Compound  Space group  Theory  Result
Ga1 O4 Zr1  C2/m, No. 12  DFT-r2SCAN  conventional cell volume (48 atoms) 594.7 Å³
Ba1 Mn1 N3  Cmcm, No. 63  DFT-PBEsol  conventional cell volume (Z = 4) 285.7 Å³; volume per atom 14.28 Å³
As1 Ca2 Mg1 P1  Cmc2_1, No. 36  optB88-vdW  conventional cell volume 492.3 Å³; number of atoms in the cell 20
Ge7 Pa3 Si2  P4/mmm, No. 123  DFT-r2SCAN  conventional cell volume (12 atoms) 225.7 Å³
Al1 Ga1 In2 P4  R3m, No. 160  DFT-PBEsol  conventional cell volume (hexagonal axes) 546.8 Å³; number of formula units Z 3; volume per atom 22.78 Å³
CdZnS2  P3m1  DFT-PBEsol  conventional cell volume (4 atoms) 87.70 Å³
InP (indium(III) phosphide)  Cmc2_1, No. 36  PET-OMAD-S (machine-learned potential)  conventional cell volume 203.4 Å³; number of formula units Z 4
cubic antiperovskite Sr3NBi  -  PET-OMAD-S (machine-learned potential)  conventional cell volume 138.2 Å³; number of formula units Z 1
La1 O6 Ta1 Zr1  P-31c, No. 163  DFT-PBEsol  conventional cell volume (18 atoms) 255.4 Å³
Mo1 Si6 W2  Fmmm, No. 69  DFT-PBE  conventional cell volume (36 atoms) 491.2 Å³
Sr2ZrTiO6  I4/m  PET-OMat-S (machine-learned potential)  conventional cell volume 264.1 Å³; number of formula units Z 2; volume per atom 13.20 Å³
As3 Na1 Te2  P-3m1, No. 164  DFT-r2SCAN  conventional cell volume 152.6 Å³; number of atoms in the cell 6